mercury antimonide (HgSb2) (P-3m1, no. 164) by the Boltzmann equation for a metal (on r2SCAN's electron-phonon coupling, with PBEsol's spin-orbit correction) → conduction-electron mean free path at 300 K calculated with r2SCAN plus any correction for spin-orbit interaction 5.9 nm, intrinsic (phonon-limited) resistivity ρ at 300 K 38.69 μΩ·cm, 300 K resistivity of 8-nm-wide square nanowires from r2SCAN, corrected for spin-orbit interaction where applicable 55.2 μΩ·cm, Drude relaxation time at 300 K (r2SCAN, with any spin-orbit correction) 5.5 fs, ratio of worst-direction to best-direction resistivity in r2SCAN, after any SOC correction 1.34, phonon-limited resistivity at 300 K along the most conductive direction (r2SCAN, with any spin-orbit correction) 32.09 μΩ·cm
Mg2Si (Pnma) by phonons alone in r2SCAN, at 300 K → conduction-electron mean free path at 300 K calculated with r2SCAN plus any correction for spin-orbit interaction 10.7 nm, intrinsic (phonon-limited) resistivity ρe-ph at T = 300 K (r²SCAN plus SOC correction, if any) 59.57 μΩ·cm